Formula; Space group; Method; Remark; Result
monoclinic ordered Cs0.5Rb0.5CrF5; No. 4; PBE+U; -; "volume of the unit cell (28 atoms) 499.2 Å³; volume per atom 17.83 Å³"
tetragonal HfCoSi; No. 129; SevenNet-l3i5 (machine-learned potential); -; "volume of the unit cell 89.65 Å³; number of formula units Z 2"
trigonal Cd2BiAsSe6; No. 157; PBE; -; volume of the unit cell (Z = 1) 271.3 Å³
Ta5Ru7; P-3m1; PBEsol; -; "volume of the unit cell 185.4 Å³; number of formula units Z 1"
Tl2WO6; Pbcn; r2SCAN; -; "volume of the unit cell (Z = 4) 472.0 Å³; volume per atom 13.11 Å³"
Sc2Cu4Al5Ga; Cmmm; r2SCAN; -; "volume of the unit cell 372.0 Å³; number of atoms in the cell 24; volume per atom 15.50 Å³"
tetragonal SrNiPb3; No. 107; PBEsol; -; "volume of the unit cell 265.6 Å³; number of atoms in the cell 10"
orthorhombic AgPt2O2; No. 74; r2SCAN; -; "volume of the unit cell 289.6 Å³; number of formula units Z 4; volume per atom 14.48 Å³"
La2ZnVO6; R-3; PBEsol; -; "volume of the unit cell (hexagonal axes) 354.4 Å³; number of formula units Z 3"
BiPdS; P213; r²SCAN+rVV10; -; volume of the unit cell (12 atoms) 251.8 Å³
cubic Pd (palladium); No. 225; r2SCAN; -; "volume of the unit cell 60.20 Å³; number of atoms in the cell 4"
TiNiSi4; P4/mmm; MACE-MPA-0 (machine-learned potential); -; "volume of the unit cell (Z = 1) 89.24 Å³; volume per atom 14.87 Å³"
Ir3Zn7; C2/m; r2SCAN; -; volume of the unit cell (Z = 2) 272.8 Å³
gamma-iron(II) orthosilicate; No. 227; SevenNet-l3i5 (machine-learned potential); -; volume of the unit cell (56 atoms) 579.3 Å³
orthorhombic SrMnO2; No. 59; r²SCAN+U; -; "volume of the unit cell 113.8 Å³; number of atoms in the cell 8"
Hf2V7C6; P1; r2SCAN; -; "volume of the unit cell (Z = 1) 166.8 Å³; volume per atom 11.12 Å³"
Sr2SnZrO6; Pmm2; PBEsol; -; volume of the unit cell (Z = 1) 137.9 Å³
orthorhombic Mo2TiVO8; No. 65; PET-OMat-S (machine-learned potential); "not the ground state; doubtful: it relaxed to a cell whose proportions differ from the given one's by over 8%"; "volume of the unit cell 269.5 Å³; number of atoms in the cell 24; volume per atom 11.23 Å³"
HfWNi2; Pmmm; PBE; -; volume of the unit cell (4 atoms) 58.25 Å³
Sn4CGe3; P-4m2; HSE12; -; "volume of the unit cell 198.8 Å³; number of atoms in the cell 8"
tetragonal TiNi2Ga; No. 123; r2SCAN; -; "volume of the unit cell (4 atoms) 50.92 Å³; volume per atom 12.73 Å³"
B2PSb; I-42d; LDA; -; "volume of the unit cell 224.5 Å³; number of atoms in the cell 16"
monoclinic MnPdSeS3; No. 8; rev-vdW-DF2; -; "volume of the unit cell 215.1 Å³; number of atoms in the cell 12"
hexagonal ZrCu2Si; No. 194; OFR2; -; "volume of the unit cell 115.3 Å³; number of formula units Z 2; volume per atom 14.41 Å³"
cubic KAcCl4; No. 227; MACE-MPA-0 (machine-learned potential); -; "volume of the unit cell 3127 Å³; number of atoms in the cell 96"
tetragonal CaMnSi; No. 139; r2SCAN; -; volume of the unit cell (12 atoms) 245.0 Å³
triclinic Sm3(BO3)S3; No. 2; r2SCAN; -; "volume of the unit cell 349.0 Å³; number of formula units Z 2; volume per atom 17.45 Å³"
Fe3Co3Ni; R3m; MEAM (force field); -; "volume of the unit cell (hexagonal axes) 239.0 Å³; number of atoms in the cell 21"
rhombohedral PdAu; No. 166; PET-MAD-S 1.6 (machine-learned potential); -; "volume of the unit cell (hexagonal axes) 97.79 Å³; number of formula units Z 3"
rhombohedral Si3Te4; No. 166; rev-vdW-DF2; -; "volume of the unit cell (hexagonal axes) 541.6 Å³; number of atoms in the cell 21"
Y6Zn23; Fm-3m; r2SCAN; -; volume of the unit cell (116 atoms) 1984 Å³
TiTeSe2O8; C2/c; r²SCAN+rVV10; -; "volume of the unit cell 1342 Å³; number of atoms in the cell 96"